First-principles data

Q: What does HSE06+SOC give for negative charge carriers (e⁻) in lanthanum oxide bromide (LaOBr) in P4/nmm?
A: The Seebeck coefficient at 300 K (doping 1e+18 per cm³) is -427 μV/K, the Seebeck coefficient at 300 K (doping 1e+19 per cm³) is -235 μV/K and the Seebeck coefficient at 300 K (doping 1e+20 per cm³) is -83 μV/K.

Q: What does r²SCAN+SOC give for electrons in Ba2CaMgAl2F14 in C2/c?
A: The Seebeck coefficient at 300 K (doping 1e+18 per cm³) is -410 μV/K, the Seebeck coefficient at 300 K (doping 1e+19 per cm³) is -218 μV/K and the Seebeck coefficient at 300 K (doping 1e+20 per cm³) is -72 μV/K.

Q: What does HSE06+SOC give for holes in AgCuAl2Te4 in I-42m?
A: The Seebeck coefficient at 300 K (doping 1e+18 per cm³) is 375 μV/K, the Seebeck coefficient at 300 K (doping 1e+19 per cm³) is 202 μV/K, the Seebeck coefficient at 300 K (doping 1e+20 per cm³) is 105 μV/K and the Seebeck coefficient at 300 K (doping 1e+21 per cm³) is 38 μV/K.

Task: estimate the HSE06+SOC result for holes in BaMo4O8(PO4)2 in I-42m.
Answer: Seebeck coefficient at 300 K (doping 1e+18 per cm³) 674 μV/K, Seebeck coefficient at 300 K (doping 1e+19 per cm³) 476 μV/K, Seebeck coefficient at 300 K (doping 1e+20 per cm³) 279 μV/K and Seebeck coefficient at 300 K (doping 1e+21 per cm³) 101 μV/K

Q: What does HSE06+SOC give for holes in Sr2MgH6 in P-3m1?
A: The Seebeck coefficient at 300 K (doping 1e+18 per cm³) is 622 μV/K, the Seebeck coefficient at 300 K (doping 1e+19 per cm³) is 424 μV/K, the Seebeck coefficient at 300 K (doping 1e+20 per cm³) is 228 μV/K and the Seebeck coefficient at 300 K (doping 1e+21 per cm³) is 56 μV/K.

Q: What does HSE06+SOC give for holes in Ba2VO2F5 in P-1 (remark: The holes are so heavy that they may hop rather than move in bands, which the calculation assumes)?
A: The Seebeck coefficient at 300 K (doping 1e+18 per cm³) is 747 μV/K, the Seebeck coefficient at 300 K (doping 1e+19 per cm³) is 549 μV/K, the Seebeck coefficient at 300 K (doping 1e+20 per cm³) is 349 μV/K and the Seebeck coefficient at 300 K (doping 1e+21 per cm³) is 142 μV/K.

Task: estimate the r²SCAN+SOC result for holes in ordered Hf0.5Zr0.5Se0.5S2.5 in Pm (remark: The undoped crystal's own electrons and holes change the coefficient by 10 μV/K or more up to 10¹⁸ per cm³ at 900 K, and the second set's often at heavier doping and lower temperature too. Those values hang on the gap, and on giving electrons and holes the same relaxation time. r2SCAN usually makes a gap too narrow. HSE06 gives these bands a gap of 1.76 eV).
Answer: Seebeck coefficient at 300 K (doping 1e+18 per cm³) 583 μV/K, Seebeck coefficient at 300 K (doping 1e+19 per cm³) 386 μV/K, Seebeck coefficient at 300 K (doping 1e+20 per cm³) 200 μV/K and Seebeck coefficient at 300 K (doping 1e+21 per cm³) 49 μV/K

Q: What does r²SCAN+SOC give for holes in ZnIn2SeS3 in P1?
A: The Seebeck coefficient at 300 K (doping 1e+18 per cm³) is 493 μV/K, the Seebeck coefficient at 300 K (doping 1e+19 per cm³) is 301 μV/K, the Seebeck coefficient at 300 K (doping 1e+20 per cm³) is 144 μV/K and the Seebeck coefficient at 300 K (doping 1e+21 per cm³) is 67 μV/K.

Q: What does r²SCAN+SOC give for holes in CaMgP2Se6 in R3?
A: The Seebeck coefficient at 300 K (doping 1e+18 per cm³) is 655 μV/K, the Seebeck coefficient at 300 K (doping 1e+19 per cm³) is 457 μV/K, the Seebeck coefficient at 300 K (doping 1e+20 per cm³) is 261 μV/K and the Seebeck coefficient at 300 K (doping 1e+21 per cm³) is 81 μV/K.

Task: estimate the r²SCAN+SOC result for negative charge carriers (e⁻) in hafnium silicon selenide (HfSiSe) in P4/nmm (remark: The undoped crystal's own electrons and holes change the coefficient by 10 μV/K or more up to 10²¹ per cm³ at 300 K, up to 10²¹ at 600 K and up to 10²¹ at 900 K, and the second set's often at heavier doping and lower temperature too. Those values hang on the overlap, and on giving electrons and holes the same relaxation time. r2SCAN can close a real gap. HSE06 gives these bands no gap).
Answer: Seebeck coefficient at 300 K (doping 1e+18 per cm³) -4 μV/K, Seebeck coefficient at 300 K (doping 1e+19 per cm³) -4 μV/K and Seebeck coefficient at 300 K (doping 1e+20 per cm³) -3 μV/K

Task: estimate the r²SCAN+SOC result for negative charge carriers (e⁻) in CaZn(AsO4)F in C2/c.
Answer: Seebeck coefficient at 300 K (doping 1e+18 per cm³) -384 μV/K, Seebeck coefficient at 300 K (doping 1e+19 per cm³) -195 μV/K and Seebeck coefficient at 300 K (doping 1e+20 per cm³) -59 μV/K

Task: estimate the HSE06+SOC result for negative charge carriers (e⁻) in GaRhS3 in Pnma.
Answer: Seebeck coefficient at 300 K (doping 1e+18 per cm³) -641 μV/K, Seebeck coefficient at 300 K (doping 1e+19 per cm³) -444 μV/K, Seebeck coefficient at 300 K (doping 1e+20 per cm³) -255 μV/K and Seebeck coefficient at 300 K (doping 1e+21 per cm³) -107 μV/K

Task: estimate the HSE result for negative charge carriers (e⁻) in TbCl2F in C2/c.
Answer: Seebeck coefficient at 300 K (doping 1e+18 per cm³) -627 μV/K, Seebeck coefficient at 300 K (doping 1e+19 per cm³) -431 μV/K, Seebeck coefficient at 300 K (doping 1e+20 per cm³) -247 μV/K and Seebeck coefficient at 300 K (doping 1e+21 per cm³) -100 μV/K

Q: What does r²SCAN+SOC give for negative charge carriers (e⁻) in CaGa2 in P6_3/mmc (remark: The undoped crystal's own electrons and holes change the coefficient by 10 μV/K or more up to 10²¹ per cm³ at 300 K, up to 10²¹ at 600 K and up to 10²¹ at 900 K, and the second set's often at heavier doping and lower temperature too. Those values hang on the overlap, and on giving electrons and holes the same relaxation time. r2SCAN can close a real gap. HSE06 gives these bands no gap)?
A: The Seebeck coefficient at 300 K (doping 1e+18 per cm³) is -12 μV/K, the Seebeck coefficient at 300 K (doping 1e+19 per cm³) is -13 μV/K, the Seebeck coefficient at 300 K (doping 1e+20 per cm³) is -14 μV/K and the Seebeck coefficient at 300 K (doping 1e+21 per cm³) is -23 μV/K.

Q: What does r²SCAN+SOC give for holes in AgCu(BF4)2 in P-3m1 (remark: The undoped crystal's own electrons and holes change the coefficient by 10 μV/K or more up to 10¹⁹ per cm³ at 600 K and up to 10²⁰ at 900 K, and the second set's often at heavier doping and lower temperature too. Those values, of which some even have their sign reversed, hang on the gap, and on giving electrons and holes the same relaxation time. r2SCAN usually makes a gap too narrow. HSE06 gives these bands a gap of 3.28 eV; The holes are so heavy that they may hop rather than move in bands, which the calculation assumes)?
A: The Seebeck coefficient at 300 K (doping 1e+18 per cm³) is 861 μV/K, the Seebeck coefficient at 300 K (doping 1e+19 per cm³) is 662 μV/K, the Seebeck coefficient at 300 K (doping 1e+20 per cm³) is 464 μV/K and the Seebeck coefficient at 300 K (doping 1e+21 per cm³) is 262 μV/K.

Q: What does HSE06+SOC give for electrons in Sr4Ta2O9 in P63/m?
A: The Seebeck coefficient at 300 K (doping 1e+18 per cm³) is -469 μV/K, the Seebeck coefficient at 300 K (doping 1e+19 per cm³) is -274 μV/K, the Seebeck coefficient at 300 K (doping 1e+20 per cm³) is -106 μV/K and the Seebeck coefficient at 300 K (doping 1e+21 per cm³) is -26 μV/K.

Task: estimate the r²SCAN+SOC result for holes in K4PbF6 in R-3c (remark: The holes are so heavy that they may hop rather than move in bands, which the calculation assumes).
Answer: Seebeck coefficient at 300 K (doping 1e+18 per cm³) 746 μV/K, Seebeck coefficient at 300 K (doping 1e+19 per cm³) 548 μV/K, Seebeck coefficient at 300 K (doping 1e+20 per cm³) 351 μV/K and Seebeck coefficient at 300 K (doping 1e+21 per cm³) 164 μV/K

Task: estimate the HSE06+SOC result for holes in silver zirconium phosphate (AgZr2(PO4)3) in R-3c.
Answer: Seebeck coefficient at 300 K (doping 1e+18 per cm³) 689 μV/K, Seebeck coefficient at 300 K (doping 1e+19 per cm³) 491 μV/K, Seebeck coefficient at 300 K (doping 1e+20 per cm³) 300 μV/K and Seebeck coefficient at 300 K (doping 1e+21 per cm³) 136 μV/K

Task: estimate the HSE06+SOC result for negative charge carriers (e⁻) in KAsOF4 in P2_1/c.
Answer: Seebeck coefficient at 300 K (doping 1e+18 per cm³) -461 μV/K, Seebeck coefficient at 300 K (doping 1e+19 per cm³) -267 μV/K, Seebeck coefficient at 300 K (doping 1e+20 per cm³) -104 μV/K and Seebeck coefficient at 300 K (doping 1e+21 per cm³) -23 μV/K

Task: estimate the r²SCAN+SOC result for negative charge carriers (e⁻) in Lu4Zr3O12 in P-1.
Answer: Seebeck coefficient at 300 K (doping 1e+18 per cm³) -593 μV/K, Seebeck coefficient at 300 K (doping 1e+19 per cm³) -395 μV/K, Seebeck coefficient at 300 K (doping 1e+20 per cm³) -206 μV/K and Seebeck coefficient at 300 K (doping 1e+21 per cm³) -73 μV/K

Task: estimate the r²SCAN+SOC result for negative charge carriers (e⁻) in Sr2(NO3)(OH)3 in P-62m.
Answer: Seebeck coefficient at 300 K (doping 1e+18 per cm³) -617 μV/K, Seebeck coefficient at 300 K (doping 1e+19 per cm³) -420 μV/K, Seebeck coefficient at 300 K (doping 1e+20 per cm³) -228 μV/K and Seebeck coefficient at 300 K (doping 1e+21 per cm³) -78 μV/K

Task: estimate the r²SCAN+SOC result for negative charge carriers (e⁻) in cadmium(II) selenide (CdSe) in R3m.
Answer: Seebeck coefficient at 300 K (doping 1e+18 per cm³) -206 μV/K and Seebeck coefficient at 300 K (doping 1e+19 per cm³) -68 μV/K

Q: What does HSE06+SOC give for negative charge carriers (e⁻) in palladium(II) selenite (PdSeO3) in C2/m?
A: The Seebeck coefficient at 300 K (doping 1e+18 per cm³) is -555 μV/K, the Seebeck coefficient at 300 K (doping 1e+19 per cm³) is -358 μV/K, the Seebeck coefficient at 300 K (doping 1e+20 per cm³) is -170 μV/K and the Seebeck coefficient at 300 K (doping 1e+21 per cm³) is -37 μV/K.

Task: estimate the r²SCAN+SOC result for holes in Cs2Te2 in Pbam (remark: The undoped crystal's own electrons and holes change the coefficient by 10 μV/K or more up to 10¹⁸ per cm³ at 900 K, and the second set's often at heavier doping and lower temperature too. Those values hang on the gap, and on giving electrons and holes the same relaxation time. r2SCAN usually makes a gap too narrow. HSE06 gives these bands a gap of 1.74 eV).
Answer: Seebeck coefficient at 300 K (doping 1e+18 per cm³) 511 μV/K, Seebeck coefficient at 300 K (doping 1e+19 per cm³) 316 μV/K, Seebeck coefficient at 300 K (doping 1e+20 per cm³) 146 μV/K and Seebeck coefficient at 300 K (doping 1e+21 per cm³) 75 μV/K

Task: estimate the HSE06+SOC result for holes in CuBe2GaSe4 in I-42m.
Answer: Seebeck coefficient at 300 K (doping 1e+18 per cm³) 438 μV/K, Seebeck coefficient at 300 K (doping 1e+19 per cm³) 258 μV/K, Seebeck coefficient at 300 K (doping 1e+20 per cm³) 135 μV/K and Seebeck coefficient at 300 K (doping 1e+21 per cm³) 52 μV/K

Q: What does r²SCAN+SOC give for negative charge carriers (e⁻) in TlDySe2 in R-3m?
A: The Seebeck coefficient at 300 K (doping 1e+18 per cm³) is -642 μV/K, the Seebeck coefficient at 300 K (doping 1e+19 per cm³) is -445 μV/K, the Seebeck coefficient at 300 K (doping 1e+20 per cm³) is -256 μV/K and the Seebeck coefficient at 300 K (doping 1e+21 per cm³) is -106 μV/K.

Q: What does HSE06+SOC give for holes in SrBiO3 in C2/m?
A: The Seebeck coefficient at 300 K (doping 1e+18 per cm³) is 627 μV/K, the Seebeck coefficient at 300 K (doping 1e+19 per cm³) is 429 μV/K, the Seebeck coefficient at 300 K (doping 1e+20 per cm³) is 233 μV/K and the Seebeck coefficient at 300 K (doping 1e+21 per cm³) is 64 μV/K.

Q: What does r²SCAN+SOC give for electrons in LaInTeO6 in P312?
A: The Seebeck coefficient at 300 K (doping 1e+18 per cm³) is -408 μV/K, the Seebeck coefficient at 300 K (doping 1e+19 per cm³) is -218 μV/K and the Seebeck coefficient at 300 K (doping 1e+20 per cm³) is -72 μV/K.

Task: estimate the r²SCAN+SOC result for negative charge carriers (e⁻) in Li2Si in R-3m (remark: The undoped crystal's own electrons and holes change the coefficient by 10 μV/K or more up to 10²¹ per cm³ at 300 K, up to 10²¹ at 600 K and up to 10²¹ at 900 K, and the second set's often at heavier doping and lower temperature too. Those values hang on the overlap, and on giving electrons and holes the same relaxation time. r2SCAN can close a real gap. HSE06 gives these bands no gap).
Answer: Seebeck coefficient at 300 K (doping 1e+18 per cm³) -3 μV/K, Seebeck coefficient at 300 K (doping 1e+19 per cm³) -3 μV/K, Seebeck coefficient at 300 K (doping 1e+20 per cm³) -3 μV/K and Seebeck coefficient at 300 K (doping 1e+21 per cm³) -2 μV/K

Q: What does HSE give for negative charge carriers (e⁻) in holmium monophosphide (HoP) in Fm-3m?
A: The Seebeck coefficient at 300 K (doping 1e+18 per cm³) is -5 μV/K, the Seebeck coefficient at 300 K (doping 1e+19 per cm³) is -5 μV/K, the Seebeck coefficient at 300 K (doping 1e+20 per cm³) is -7 μV/K and the Seebeck coefficient at 300 K (doping 1e+21 per cm³) is -16 μV/K.

Task: estimate the HSE06+SOC result for holes in La2MoO6 in I-42m.
Answer: Seebeck coefficient at 300 K (doping 1e+18 per cm³) 755 μV/K, Seebeck coefficient at 300 K (doping 1e+19 per cm³) 557 μV/K, Seebeck coefficient at 300 K (doping 1e+20 per cm³) 358 μV/K and Seebeck coefficient at 300 K (doping 1e+21 per cm³) 164 μV/K

Task: estimate the HSE06+SOC result for negative charge carriers (e⁻) in tetragonal strontium magnesium molybdenum oxide.
Answer: Seebeck coefficient at 300 K (doping 1e+18 per cm³) -628 μV/K, Seebeck coefficient at 300 K (doping 1e+19 per cm³) -431 μV/K, Seebeck coefficient at 300 K (doping 1e+20 per cm³) -241 μV/K and Seebeck coefficient at 300 K (doping 1e+21 per cm³) -97 μV/K